Simulation summary

r2SCAN predicts that PbRhMgDy (No. 216) (remark: 4f moments left out) has a net magnetic moment of 0.00 μB per formula unit.
r2SCAN gives Ca2HgAl (Fm-3m) a net magnetic moment of 0.00 μB/formula unit.